Computed values

Within r²SCAN, PtY$_{2}$Ca (space group No. 63) is found to have a zz component of the Ca electric-field-gradient tensor in its principal axis system of 2.16 ×10²¹ V/m², a η of the EFG at Ca of 0.34, a Ca quadrupolar coupling magnitude of 2.13 MHz, a highest nuclear quadrupole resonance frequency of calcium of 0.451 MHz, a zz component of the Y electric-field-gradient tensor in its principal axis system of -2.69 ×10²¹ V/m² and a η of the EFG at Y of 0.62. Within r²SCAN, Ta6NiGa2 (space group P-62m) is found to have a zz component of the Ni electric-field-gradient tensor in its principal axis system of -0.26 ×10²¹ V/m², a η of the EFG at Ni of 0.00, a Ni quadrupolar coupling magnitude of 1.04 MHz, a highest nuclear quadrupole resonance frequency of nickel of 0.518 MHz, a zz component of the Ga electric-field-gradient tensor in its principal axis system of 5.50 ×10²¹ V/m² and a η of the EFG at Ga of 0.00. Within r2SCAN+rVV10, CHCl$_{3}$ (space group No. 62) is found to have a zz component of the C electric-field-gradient tensor in its principal axis system of -4.08 ×10²¹ V/m², a η of the EFG at C of 0.02, a zz component of the H electric-field-gradient tensor in its principal axis system of 2.64 ×10²¹ V/m², a η of the EFG at H of 0.00, a H quadrupolar coupling magnitude of 0.182 MHz and a highest nuclear quadrupole resonance frequency of hydrogen of 0.137 MHz. Al$_{2}$AgTe$_{3}$I (space group No. 8) was studied in r2SCAN+rVV10, where its zz component of the Ag electric-field-gradient tensor in its principal axis system equals -4.97 ×10²¹ V/m², its η of the EFG at Ag equals 0.37, its zz component of the I electric-field-gradient tensor in its principal axis system equals 42.7 ×10²¹ V/m², its η of the EFG at I equals 0.70, its I quadrupolar coupling magnitude equals 710 MHz and its highest nuclear quadrupole resonance frequency of iodine equals 197 MHz. SnInRbCl$_{6}$ (space group No. 149) was studied in r2SCAN+rVV10, where its zz component of the Rb electric-field-gradient tensor in its principal axis system equals -0.72 ×10²¹ V/m², its η of the EFG at Rb equals 0.00, its Rb quadrupolar coupling magnitude equals 2.33 MHz, its highest nuclear quadrupole resonance frequency of rubidium equals 1.16 MHz, its zz component of the In electric-field-gradient tensor in its principal axis system equals -0.145 ×10²¹ V/m² and its η of the EFG at In equals 0.00.